Computed values

Formula, Symmetry, Method, Result
NaCl-type NaBr, -, SevenNet-0 (machine-learned potential), unit cell volume 219.5 Å³; number of atoms in the cell 8
orthorhombic LaTaO4, -, DFT-PBE, unit cell volume (Z = 4) 337.4 Å³
Sr2InSbO6, P4/mmm, MACE-MPA-0+D3(BJ) (machine-learned potential), volume of the unit cell 139.3 Å³; number of formula units Z 1
CoAl3, Cmcm, DFT-PBEsol, cell volume V 215.7 Å³; number of atoms in the cell 16
LuNi2Ge2, I4/mmm, PET-OMat-S (machine-learned potential), volume of the conventional unit cell 157.3 Å³; number of atoms in the cell 10
beta-CuCNS, R3m, DFT-PBEsol, conventional cell volume (hexagonal axes) 199.2 Å³; number of formula units Z 3; volume per atom 16.60 Å³
ordered CaW0.5Mo0.5O4, I-4, PET-OMat-S (machine-learned potential), volume of the unit cell (24 atoms) 324.3 Å³
fluorite CaF2, -, PET-OMat-S+D3(BJ) (machine-learned potential), unit cell volume (Z = 4) 164.2 Å³
ordered Sn0.75Si0.25O2, C2/m, WC, volume of the unit cell 269.9 Å³; number of atoms in the cell 24
KSn3RuF3, Pm-3m, r2SCAN+rVV10, unit cell volume 141.5 Å³; number of atoms in the cell 8
ScTiGa6, P4/mmm, DFT-r2SCAN, cell volume (Z = 1) 128.7 Å³
NH4Sb(PO4)F·H2O, P-1, r2SCAN+rVV10, unit cell volume 301.8 Å³; number of atoms in the cell 30; volume per atom 10.06 Å³
Sn6PdSe2, P-62m, HSEsol, unit cell volume 219.3 Å³; number of atoms in the cell 9; volume per atom 24.37 Å³
Ru2AsTe, Pmm2, DFT-r2SCAN, unit cell volume (Z = 1) 72.43 Å³
Cu2HgSiSSe3, Cm, DFT-PBEsol, cell volume V 338.8 Å³; number of formula units Z 2
PdAsSe, Pbcn, HSE06+D3, unit cell volume 483.8 Å³; number of formula units Z 8